Simulation summary

Compound, Space group, System, Method, Remark, Result
BaCuP₂O₇, "P-1, triclinic", -, r2SCAN, -, Cu quadrupolar coupling magnitude 84.0 MHz; highest Cu NQR frequency 42.1 MHz
MnGe₂Te₄, "R-3m, rhombohedral", calculated at 300 K, r²SCAN+rVV10, -, median group velocity of heat-carrying phonons along the direction of highest thermal conductivity 1.2 km s⁻¹; median lifetime of the phonons responsible for heat conduction along the easiest heat-flow direction 13 ps
TaW₃S₇Te, "P1, triclinic", "chlorine replacing sulfur (site 3 of 7), 1 out of 14", LDA, -, electronic DOS in a window of about ±0.4 eV centered on the Fermi energy 0.207 states/eV per atom
CrAsO₄, "Cmmm, orthorhombic", -, r²SCAN+U, without LO-TO splitting, maximum zone-center phonon frequency (no LO-TO splitting) 817 cm⁻¹
zinc-blende BP, "F-43m, cubic", "neutral missing boron atom, B-rich", r2SCAN, -, formation energy before relaxation 4.38 eV; Δμ_tot 3 μ_B
chalcopyrite ZnSiP2, I-42d, -, HSE06, -, volume 19.1 A^3/atom
SrIrTeO₆, "P312, trigonal", -, r²SCAN and HSE06, -, "band center of the strongest IR absorption 477 cm⁻¹; highest infrared intensity among the vibrational modes 3140 km/mol; total infrared absorption intensity 5082 km/mol; ωLO,max 689 cm⁻¹"
Sc₃Hf₂Si₄, "P4₁2₁2, tetragonal", -, r2SCAN, -, shear modulus G 74.0 GPa; E 184 GPa; Poisson's ratio ν 0.24; ρ 6.04 g/cm3; bulk modulus 119 GPa; universal anisotropy 0.13